formula  symmetry  system  method  remark  result  measured
ordered In0.5Al2.5N2Sb  #146  lattice parameters set to InAl5N4As2 values  rev-vdW-DF2  -  computed band gap 0.0 eV  -
SrCaPdAu  Amm2  -  r2SCAN meta-GGA  -  volume-normalized absorption cross section of a small nanosphere in water (400–700 nm) 28 μm²/μm³; volume-normalized absorption cross section of a small nanosphere in water (700–1350 nm) 7.9 μm²/μm³  -
C2H4N4S  #14  -  r2SCAN+rVV10  -  average Bader volume per C atom 5.5 Å³; average Bader volume per H atom 3.1 Å³; average Bader volume per N atom 16.0 Å³; average Bader volume per S atom 20.6 Å³  -
TlCr3Se5  C2/m  -  r2SCAN meta-GGA  -  molecular-field ordering temperature 303 K; Curie–Weiss θ 187 K; magnon bandwidth 82 meV; quadratic spin-wave dispersion coefficient 65 meV Å²; exchange constant A 0.39 pJ/m  TlCr3Se5 (phase not stated): Curie-Weiss temperature -156 K (powder, magnetic susceptibility)
C14H20CoSi2  #4  -  r2SCAN+rVV10  -  C–H nearest-neighbor distance 1.08 Å; nearest-neighbour C–C distance 1.41 Å; Si–C nearest-neighbor distance 1.87 Å; Co–C nearest-neighbor distance 2.04 Å  -
La-Ru-Zn compound La4RuZn2  #12  -  r2SCAN meta-GGA  -  imaginary part of the interband dielectric function at 0.5 eV 85; imaginary part of the interband dielectric function at 0.75 eV 59; imaginary part of the interband dielectric function at 1 eV 44; imaginary part of the interband dielectric function at 1.25 eV 32; imaginary part of the interband dielectric function at 1.5 eV 26; imaginary part of the interband dielectric function at 2 eV 18  -
Sr-Rh-Ir-Ga compound Sr2RhIrGa4  #38  -  r2SCAN meta-GGA  -  elastic constant C44 20.0 GPa; elastic constant C55 30.0 GPa; elastic constant C66 54.5 GPa  -
Ca2Sc3Sb4 (calcium scandium antimonide)  #14  -  r2SCAN+rVV10  -  electric field gradient Vzz at Ca -1.84 ×10²¹ V/m²; asymmetry parameter of the electric field gradient at Ca 0.82; Ca quadrupolar coupling constant CQ (absolute value) 1.81 MHz; highest ν_NQR(Ca) 0.360 MHz  -
Hf5TaVC3 (hafnium tantalum vanadium carbide)  #156  -  r2SCAN+rVV10  -  N(E) within ~0.2 eV of EF 0.390 states/eV per atom; spin polarization around the Fermi energy 16.57 %; largest local magnetic moment (spin contribution) 2.066 μB  -
Li2Se3Si  #9  -  AK13  doubtful  directional harmonic mean hole mass ⟨1/mh*⟩⁻¹ 2.143 m_0  -
NiPd14Te (nickel palladium telluride)  #38  -  r2SCAN meta-GGA  -  Ni spin moment magnitude (with SOC) 1.00 μB; net spin moment with SOC 3.49 μB per formula unit  -
AgCl6InRb2 double perovskite  -  -  r2SCAN+rVV10  -  energy above the convex hull 1 meV per atom; cohesive energy per atom 3.23 eV per atom; crystallographic density Dx 3.65 g/cm³  -
Be2TeS  I-42d  -  r2SCAN meta-GGA  -  V/N 18 Å³/atom  -
Ta-Nb-Ru compound Ta2NbRu  #123  -  DFT (PBEsol)  -  lowest Γ-point phonon frequency excluding acoustic modes (imaginary reported as negative) 121.3 1/cm  -
C22H32NiO4P2S4  #2  -  r2SCAN+rVV10  -  elastic constant C24 -4.0 GPa; elastic constant C25 1.9 GPa; elastic constant C26 0.8 GPa; elastic constant C34 -4.1 GPa; elastic constant C35 3.0 GPa; elastic constant C36 -1.2 GPa  -
Mo-Ag-Cu-Al compound Mo2Ag2CuAl3  #99  -  DFT (PBEsol)  -  V/N 15 Å³/atom  -